Simulation summary

1. Ba3LaInSe6 [R-3c]: r2SCAN+rVV10 unit cell volume (hexagonal axes) 2014 Å³, number of atoms in the cell 66, volume per atom 30.51 Å³